Calculated properties

Co in place of Ni at the interface of NiSi(001) on Si(001), 0.56×10¹⁴ per cm²
functional: r²SCAN
remark: the contact is strongly strained; an idealized interface; this method failed its lab check
segregation energy (from the interior of NiSi): 0.07 eV

Nb_Ti at the C49-TiSi2(010)/Si0.5Ge0.5(001) interface, incorporated dose: 1.62x10^14 at/cm2
functional: r²SCAN
remark: an idealized interface; this method failed its lab check
segregation energy (from the interior of C49-TiSi2): -0.32 eV
shift of the electron barrier (doped less clean): 0.01 eV